| crystal | space group | measured | theory | result |
|---|---|---|---|---|
| lanthanum iron germanide La$_{15}$FeGe$_{9}$ | P6$_{3}$mc | - | DFT-r2SCAN | energy above the convex hull 92 meV per atom; E$_{coh}$ per atom 4.67 eV per atom; total density of states (TDOS) at E$_{F}$ 0.66 per eV per atom; γ$_{bare}$ 38.8 mJ/(mol K²); density 6.22 g/cm3 |
| indium tin telluride In$_{2}$SnTe$_{2}$ | C2/m | - | r2SCAN+rVV10 | energy above the convex hull 167 meV per atom; E$_{coh}$ per atom 2.94 eV per atom; total density of states (TDOS) at E$_{F}$ 0.019 per eV per atom; γ$_{bare}$ 0.20 mJ/(mol K²); density 6.09 g/cm3; formation enthalpy with spin-orbit coupling -0.175 eV per atom |
| orthorhombic AuLa2N | Pnma | - | r2SCAN+rVV10 | energy above the convex hull 75 meV per atom; E$_{coh}$ per atom 5.42 eV per atom; total density of states (TDOS) at E$_{F}$ 0.47 per eV per atom; γ$_{bare}$ 4.40 mJ/(mol K²); density 8.05 g/cm3; formation enthalpy with spin-orbit coupling -1.164 eV per atom |
| YMg$_{5}$Ir intermetallic | Cmcm | - | DFT-r2SCAN | energy above the convex hull 3 meV per atom; E$_{coh}$ per atom 3.13 eV per atom; total density of states (TDOS) at E$_{F}$ 0.37 per eV per atom; γ$_{bare}$ 6.09 mJ/(mol K²); density 4.39 g/cm3; formation enthalpy with spin-orbit coupling -0.298 eV per atom |
| ZrPdSn intermetallic | Pnma | ZrPdSn (AgAsMg type, F-43m): density = 8.32 g/cm³ (powder, X-ray density) | DFT-r2SCAN | energy above the convex hull 139 meV per atom; E$_{coh}$ per atom 5.07 eV per atom; total density of states (TDOS) at E$_{F}$ 0.12 per eV per atom; γ$_{bare}$ 0.87 mJ/(mol K²); density 8.84 g/cm3; formation enthalpy with spin-orbit coupling -0.723 eV per atom |
| Zr$_{3}$Ni$_{2}$In$_{3}$ intermetallic | P$\bar{6}$2m | - | DFT-r2SCAN | energy above the convex hull 34 meV per atom; E$_{coh}$ per atom 4.65 eV per atom; total density of states (TDOS) at E$_{F}$ 0.65 per eV per atom; γ$_{bare}$ 12.24 mJ/(mol K²); density 8.00 g/cm3 |
| FePuF6 | P-1 | - | r2SCAN+U | energy above the convex hull 74 meV per atom; total density of states (TDOS) at E$_{F}$ 0.59 per eV per atom; γ$_{bare}$ 11.04 mJ/(mol K²); density 5.62 g/cm3; formation enthalpy with spin-orbit coupling -3.359 eV per atom |
| Sc2HfC2 | R-3m | - | DFT-r2SCAN | energy above the convex hull 7 meV per atom; E$_{coh}$ per atom 6.70 eV per atom; total density of states (TDOS) at E$_{F}$ 0.41 per eV per atom; γ$_{bare}$ 4.80 mJ/(mol K²); density 6.11 g/cm3; formation enthalpy with spin-orbit coupling -0.774 eV per atom |
| TiPtZn intermetallic | P6$_{3}$/mmc | - | DFT-r2SCAN | energy above the convex hull 36 meV per atom; E$_{coh}$ per atom 4.70 eV per atom; total density of states (TDOS) at E$_{F}$ 0.43 per eV per atom; γ$_{bare}$ 3.06 mJ/(mol K²); density 11.52 g/cm3; formation enthalpy with spin-orbit coupling -0.740 eV per atom |
| LaRh6Bi4 | P-6m2 | - | DFT-r2SCAN | energy above the convex hull 83 meV per atom; E$_{coh}$ per atom 4.42 eV per atom; total density of states (TDOS) at E$_{F}$ 0.57 per eV per atom; γ$_{bare}$ 14.7 mJ/(mol K²); density 12.05 g/cm3; formation enthalpy with spin-orbit coupling -0.211 eV per atom |
| Co$_{5}$RhPt$_{2}$ intermetallic | I4mm | - | DFT-r2SCAN | energy above the convex hull 34 meV per atom; E$_{coh}$ per atom 5.13 eV per atom; total density of states (TDOS) at E$_{F}$ 0.53 per eV per atom; γ$_{bare}$ 10.00 mJ/(mol K²); density 12.94 g/cm3; formation enthalpy with spin-orbit coupling -0.065 eV per atom |
| PdAu$_{5}$Zn$_{4}$ intermetallic | P4/mmm | - | DFT-r2SCAN | energy above the convex hull 56 meV per atom; E$_{coh}$ per atom 2.93 eV per atom; total density of states (TDOS) at E$_{F}$ 0.28 per eV per atom; γ$_{bare}$ 6.5 mJ/(mol K²); density 14.31 g/cm3; formation enthalpy with spin-orbit coupling -0.222 eV per atom |
| La3B2N4 | Immm | density = 6.43 g/cm³ (orthorhombic, single crystal, calculated from X-ray cell, X-ray diffraction) | DFT-r2SCAN | energy above the convex hull 0.0 meV per atom; E$_{coh}$ per atom 6.33 eV per atom; total density of states (TDOS) at E$_{F}$ 0.12 per eV per atom; γ$_{bare}$ 2.43 mJ/(mol K²); density 6.40 g/cm3 |
| Mg2AuGa2 | C2/m | - | DFT-r2SCAN | energy above the convex hull 22 meV per atom; E$_{coh}$ per atom 2.82 eV per atom; total density of states (TDOS) at E$_{F}$ 0.29 per eV per atom; γ$_{bare}$ 3.40 mJ/(mol K²); density 6.88 g/cm3; formation enthalpy with spin-orbit coupling -0.332 eV per atom |
| VRhIr$_{6}$ intermetallic | P4/mmm | - | DFT-r2SCAN | energy above the convex hull 25 meV per atom; E$_{coh}$ per atom 6.87 eV per atom; total density of states (TDOS) at E$_{F}$ 0.86 per eV per atom; γ$_{bare}$ 16.24 mJ/(mol K²); density 19.45 g/cm3; formation enthalpy with spin-orbit coupling -0.270 eV per atom |
| Yb2ZnOsO6 | C2/m | - | DFT-r2SCAN | energy above the convex hull 81 meV per atom; E$_{coh}$ per atom 5.39 eV per atom; total density of states (TDOS) at E$_{F}$ 0.97 per eV per atom; γ$_{bare}$ 22.8 mJ/(mol K²); density 9.90 g/cm3; formation enthalpy with spin-orbit coupling -2.338 eV per atom |
| EuGeOsSi | P2$_{1}$/m | - | DFT-r2SCAN | energy above the convex hull 0.0 meV per atom; E$_{coh}$ per atom 5.37 eV per atom; total density of states (TDOS) at E$_{F}$ 0.64 per eV per atom; γ$_{bare}$ 6.00 mJ/(mol K²); density 9.56 g/cm3; formation enthalpy with spin-orbit coupling -0.660 eV per atom |
| scandium platinum aluminum silicide Sc$_{2}$Pt$_{4}$AlSi$_{3}$ | P$\bar{4}$m2 | - | DFT-r2SCAN | energy above the convex hull 67 meV per atom; E$_{coh}$ per atom 5.91 eV per atom; total density of states (TDOS) at E$_{F}$ 0.50 per eV per atom; γ$_{bare}$ 11.7 mJ/(mol K²); density 9.96 g/cm3; formation enthalpy with spin-orbit coupling -1.068 eV per atom |
| titanium aluminum antimonide Ti$_{10}$Al$_{3}$Sb$_{3}$ | P$\bar{6}$2m | - | DFT-r2SCAN | energy above the convex hull 51 meV per atom; E$_{coh}$ per atom 4.55 eV per atom; total density of states (TDOS) at E$_{F}$ 0.62 per eV per atom; γ$_{bare}$ 23.4 mJ/(mol K²); density 5.41 g/cm3; formation enthalpy with spin-orbit coupling -0.466 eV per atom |
| BSi$_{6}$V$_{10}$ | P$\bar{3}$1m | - | DFT-r2SCAN | energy above the convex hull 0.0 meV per atom; E$_{coh}$ per atom 5.43 eV per atom; total density of states (TDOS) at E$_{F}$ 0.58 per eV per atom; γ$_{bare}$ 23.3 mJ/(mol K²); density 5.42 g/cm3 |
| Ni$_{2}$RhPd intermetallic | Pmmm | - | DFT-r2SCAN | energy above the convex hull 40 meV per atom; E$_{coh}$ per atom 4.68 eV per atom; total density of states (TDOS) at E$_{F}$ 0.93 per eV per atom; γ$_{bare}$ 8.76 mJ/(mol K²); density 10.7 g/cm3 |
| Ti$_{2}$Pt intermetallic | I4/mmm | - | DFT-r2SCAN | energy above the convex hull 53 meV per atom; E$_{coh}$ per atom 5.77 eV per atom; total density of states (TDOS) at E$_{F}$ 0.52 per eV per atom; γ$_{bare}$ 3.66 mJ/(mol K²); density 10.15 g/cm3; formation enthalpy with spin-orbit coupling -0.751 eV per atom |
| chromium zirconium selenide CrZr$_{2}$Se$_{4}$ | C2/m | - | DFT-r2SCAN | energy above the convex hull 12 meV per atom; E$_{coh}$ per atom 4.91 eV per atom; total density of states (TDOS) at E$_{F}$ 0.34 per eV per atom; γ$_{bare}$ 5.67 mJ/(mol K²); density 5.89 g/cm3 |
| LaSc$_{3}$Ag$_{2}$ intermetallic | P4/mmm | - | DFT-r2SCAN | energy above the convex hull 47 meV per atom; E$_{coh}$ per atom 3.77 eV per atom; total density of states (TDOS) at E$_{F}$ 0.76 per eV per atom; γ$_{bare}$ 10.80 mJ/(mol K²); density 5.78 g/cm3 |